Simulation summary

When Sc₄AuC₂S in P6̄m2, #187 is calculated with DFT-r2SCAN, the L* value is 75, the a* (CIELAB colour) is -3, the b* is 1 and the colour coordinate C* (CIELAB) is 3. We ran DFT-r2SCAN on Ba₃AgBiO₆ in R3̄c, #167 and found that its phonon cut-off frequency ν_max is 555 1/cm, its average phonon frequency ⟨ω⟩ is 224 1/cm, its T_D derived from the average phonon frequency is 430 K, its widest phononic band gap is 40 1/cm, its zero-point energy (ZPE) is 41.7 meV/atom and its specific isochoric heat capacity c_v at T = 298 K is 0.293 J g⁻¹ K⁻¹. We ran DFT-r2SCAN on LiHoSn in P63mc and found that its Ho 5d partial density of states at the Fermi level per eV per Ho atom is 0.40, its Sn 5s partial density of states at the Fermi level per eV per Sn atom is 0.002 and its Sn 5p partial density of states at the Fermi level per eV per Sn atom is 0.082. We ran v2-sregTM on CoIr₃Ge₂ in P6̄m2, #187 (at p = 2 GPa) and found that its mean density of states in a window of roughly ±0.2 eV centred on E_F is 0.600 states/eV per atom. When pyrite-type SiAs₂ in Pa3̄, #205 is calculated with DFT-r2SCAN, the real part ε_1 of the complex permittivity for 633 nm light is 21 and the imaginary part of the dielectric function at 633 nm is 20. When GeMo₂O₆ in P4₂/mnm, #136 is calculated with r2SCAN+rVV10, the B_0 is 262 GPa. We ran SevenNet-0+D3(BJ) (machine-learned potential) on GaB₃As₃Sb in P3m1, #156 and found that its atomic volume is 16.6 Å^3/atom. When SrMnRuAs2 in I-4m2 is calculated with DFT-r2SCAN, the mean Bader charge on strontium atoms is 1.42 e, the mean Bader charge on manganese atoms is 0.75 e, the mean Bader charge on ruthenium atoms is -0.32 e and the mean Bader charge on arsenic atoms is -0.93 e. When SrCoNiAs₂ in I4̄m2, #119 is calculated with DFT-r2SCAN, the volume magnetization μ_0M is 0.23 T and the DOS spin polarization at E_F is 12 %. We ran r2SCAN+rVV10 with HSE06 band edges on a N substitutional on O in Ba₂OSe in Pmn2₁, #31 (growth conditions most conducive to defect formation) (remark: further charges may be stable) and found that its ΔH_f (E_F = E_VBM + E_g/2) is 1.10 eV. We ran r2SCAN+rVV10 with HSE06 band edges on a Co substitutional on Ga in InGa₂As₃ in Cc, #9 (Wyckoff 4a (0.5, 0.25, -0.0), at the chemical potential limit that most favors the defect) and found that its ΔH_f (E_F = E_VBM + E_g/2) is 1.05 eV. We ran DFT-r2SCAN on Fe₃B₂ in P4/mbm, #127 and found that its net magnetization is 1.44 μB/atom. When a neutral missing Tl atom (5-fold site) in Tl₄ZrTe₄ in C2/m, #12 (27-atom cell, chemical potentials of the pure elements) is calculated with r2SCAN+rVV10, the formation energy E_f is 1.21 eV. When glassy 40.2In₂O₃·48.5SnO₂·11.4Al₂O₃ is calculated with r2SCAN with HSE06's shift (remark: a learned potential made the glass), the refractive index (633 nm) is 2.038. We ran DFT-HSE06 on Cs₂KUS₄ in P2/m, #10 and found that its calculated energy gap is 2.24 eV. When Mg₂SnS₃O in Cm, #8 is calculated with DFT-HSE06, the cell length a is 14.46 Å, the lattice constant b is 3.645 Å, the lattice constant c is 5.809 Å, the density ρ is 3.099 g cm⁻³, the mean distance to the closest neighbouring atom is 2.235 Å and the interaxial angle β in the conventional cell is 102.0 °. When Zr₇GeV₁₆O₅₆ in R3̄, #148 is calculated with PBE0, the heat of formation is -2.74 eV per atom. We ran DFT-r2SCAN on Pd₅PtAu₆ in Immm, #71 and found that its 4d-projected electron count per Pd site in the occupied bands is 9.4, its DOS-weighted average of E − E_F over occupied Pd 4d states is -2.06 eV, its 5d-projected electron count per Pt site in the occupied bands is 9.2, its DOS-weighted average of E − E_F over occupied Pt 5d states is -2.34 eV, its 5d-projected electron count per Au site in the occupied bands is 9.7 and its DOS-weighted average of E − E_F over occupied Au 5d states is -4.04 eV. When Ti2Sb2TeSe in Imm2 (at 0.5 GPa) is calculated with PET-OMat-S (machine-learned potential), the atomic volume is 22.2 Å^3/atom. When Li₂Cr(AsO₄)(CO₃) in P2₁/m, #11 is calculated with r2SCAN+U shifted to the HSE06 gap, the direct optical absorption onset E_onset at 1 μm⁻¹ is 5.10 eV, the calculated absorption onset energy minus bandgap is 0.19 eV, the direct optical absorption onset E_onset at 10 μm⁻¹ is 5.78 eV, the direct optical absorption coefficient α at λ = 589 nm is 0.00 per μm and the maximum theoretical PV efficiency for a 0.5-micrometer-thick absorber (direct absorption only) is 0.0 %. When ScRhSnAl₄ in P4/mmm, #123 ((100) biaxial strain, ε = +0.5%) is calculated with HISS, the calculated energy gap is 0.00 eV. When CaPtF₆ in R3̄, #148 is calculated with DFT-r2SCAN (remark: without LO-TO splitting), the highest-frequency Γ mode without LO–TO splitting is 621 1/cm. When NdCoB₅O₁₀ in P2₁/c, #14 is calculated with r2SCAN+U, the VB effective density of states at 300 K is 8.7e+20 cm^-3, the ΔE to next VB (same spin) is 0.00 eV and the E_VBM − E_VBM(opposite spin) is 0.21 eV. We ran r2SCAN+rVV10 on La₃ScSe₄ in Cmmm, #65 and found that its DOS-weighted average of E − E_F over occupied Se 4p states is -4.58 eV. We ran r2SCAN+U on Rb3PuO4(OH)2·3H2O in C2/c and found that its abs(m_spin) on Pu (SOC) is 0.92 μ_B and its total spin magnetic moment with spin-orbit coupling is 0.97 μB per formula unit. We ran DFT-r2SCAN on YV₆S₈ in P2/m, #10 and found that its density ρ is 4.09 g cm⁻³ and its cohesive energy E_c is 5.17 eV per atom. When Ca on Si's site in amorphous Si3N4 (mean over sites) is calculated with DFT-HSE06 (remark: this method failed its lab check in oxides; a learned potential made the glass; the carrier often lies away from the defect), the (0/−2) defect level above the top of the valence band is 1.37 eV and the (0/−2) defect level below the bottom of the conduction band is 2.84 eV. We ran DFT-r2SCAN on a (001) slab of CrRh₂ in I4₁/amd, #141 (11.3-Å-thick slab) (remark: doubtful) and found that its work function Φ is 4.75 eV. When Rb₃Y₂ScSe₆ in C2/m, #12 is calculated with r2SCAN+rVV10, the 4p-projected electron count per Rb site in the occupied bands is 6.0, the VBM-referenced center of mass of the occupied Rb 4p partial DOS is -10.65 eV, the 4d-projected electron count per Y site in the occupied bands is 1.7, the 3d-projected electron count per Sc site in the occupied bands is 1.5, the 4p-projected electron count per Se site in the occupied bands is 4.9 and the VBM-referenced center of mass of the occupied Se 4p partial DOS is -1.64 eV. We ran HSE06+SOC on AuN₂Te in P1̄, #2 and found that its Seebeck coefficient along the maximum-conductivity direction at zero doping and T = 600 K is -311 μV K⁻¹, its Seebeck coefficient along the maximum-conductivity direction at zero doping and T = 900 K is -254 μV K⁻¹, its intrinsic thermopower along the second most conductive direction at 600 K is 550 μV K⁻¹ and its intrinsic thermopower along the second most conductive direction at 900 K is 414 μV K⁻¹. We ran DFT-HSE06 on Ti on Ta's site in NaTa3O8 in Ibam (site 8j at 0.24 0.26 0) and found that its (+1/−1) defect level above the top of the valence band is 1.21 eV and its (+1/−1) defect level below the bottom of the conduction band is 3.02 eV. When CoTeI in Pmmn, #59 (at p = 1 GPa) is calculated with r2SCAN+rVV10, the min. optical phonon freq. at Γ (imag. as negative) is 54.15 1/cm.